First-principles data

At the SOGGA level, Sc₃GaN₄ in Cmmm, no. 65 shows a cell volume (16 atoms) of 172.0 Å³.
According to HSE06+D3, Ca3At4I2 in P-1 has a cell volume of 396.4 Å³ and a number of formula units Z of 1.
According to rVV10, ZrAuCl₆ in P1̄, no. 2 has a cell volume of 202.7 Å³ and a number of atoms in the cell of 8.
At the PBEsol level, Zn3SnSi2O8 in C2/m shows a cell volume (Z = 2) of 351.0 Å³ and a volume per atom of 12.54 Å³.
At the r2SCAN+D4 level, Sc₂SbS₃Br₃ in P2₁/m, no. 11 shows a cell volume (18 atoms) of 489.2 Å³.
According to SG4, Lu₅C in R3̄m, no. 166 has a cell volume (hexagonal axes, 18 atoms) of 436.3 Å³ and a volume per atom of 24.24 Å³.
According to WC, antiperovskite Ca3PbO in Pm-3m has a cell volume (Z = 1) of 111.0 Å³.
According to PBE, V4AlS8 in F-43m has a cell volume of 916.7 Å³, a number of formula units Z of 4 and a volume per atom of 17.63 Å³.
At the MACE-MPA-0 (machine-learned potential) level, Mn₂Pd₅Cu in I4/mmm, no. 139 shows a cell volume of 239.5 Å³ and a number of atoms in the cell of 16.
At the PBEsol level, Co₃PtNi₂Cu₂Al₈ in I4mm, no. 107 shows a cell volume of 388.9 Å³, a number of formula units Z of 2 and a volume per atom of 12.15 Å³.
According to r2SCAN+rVV10, BSe (boron monoselenide) in P3̄m1, no. 164 has a cell volume of 65.84 Å³ and a number of formula units Z of 2.
At the LDA level, AlPAs₂ in P3̄m1, no. 164 shows a cell volume (8 atoms) of 167.1 Å³.
At the PBEsol level, Li2NbOsS6 in R-3 shows a cell volume (hexagonal axes) of 512.6 Å³ and a number of atoms in the cell of 30.
At the r2SCAN level, CsVO2(SO4) in Pbcm shows a cell volume of 589.3 Å³ and a number of formula units Z of 4.
According to r2SCAN, La₂Ru₃Pt in R3̄m, no. 166 has a cell volume (hexagonal axes, Z = 3) of 343.8 Å³ and a volume per atom of 19.10 Å³.
At the r2SCAN level, Tc₄CoGe₃ in P4/mmm, no. 123 shows a cell volume (Z = 1) of 108.0 Å³ and a volume per atom of 13.50 Å³.
At the HSE06 level, MgZn₅CdSe₇ in Cm, no. 8 shows a cell volume (Z = 2) of 682.2 Å³.
At the PBEsol level, HBO₂ (metaboric acid) in R3, no. 146 shows a cell volume (hexagonal axes) of 259.6 Å³ and a number of formula units Z of 9.
According to PBEsol, Ag₅Si in P6̄2m, no. 189 has a cell volume (6 atoms) of 97.44 Å³.
At the PBE+D3(BJ) level, RbF (rubidium fluoride) in Fm3̄m, no. 225 shows a cell volume of 182.3 Å³, a number of formula units Z of 4 and a volume per atom of 22.79 Å³.
According to r2SCAN+rVV10, SbSiTe₄ in P3̄, no. 147 has a cell volume of 1218 Å³ and a number of atoms in the cell of 36.
At the r2SCAN+U level, NiFe₂SbO₆ in P1, no. 1 shows a cell volume of 107.3 Å³, a number of formula units Z of 1 and a volume per atom of 10.73 Å³.
According to GAM, LaAu₂Hg₂ in I4/mmm, no. 139 has a cell volume (10 atoms) of 272.6 Å³.
At the PBEsol level, TiRhAl₂ in P4mm, no. 99 shows a cell volume of 58.46 Å³ and a number of formula units Z of 1.